DFT results

compound, space group, method, remark, result
amorphous Ge40In14Se46, -, r2SCAN+rVV10, a learned potential made the glass; this method failed its lab check; its conductivities tend to be low, Allen-Feldman thermal conductivity at 300 K 0.219 W/(m K); thermal diffusivity at 300 K 0.144 mm²/s
Mg3AlSb3, Pnma, r2SCAN, -, energy of formation -0.34 eV per atom
Rb₂KBiF₆, Fm-3m, r2SCAN, -, mean Bader charge (Rb) 0.93 e; mean Bader charge (K) 0.88 e; mean Bader charge (Bi) 2.20 e; mean Bader charge (F) -0.82 e
Zn₆S₃Se₂Te, P3m1, SevenNet-l3i5+D3(BJ) (machine-learned potential), -, lowest optical phonon at the zone centre (negative if imaginary) 22.40 cm⁻¹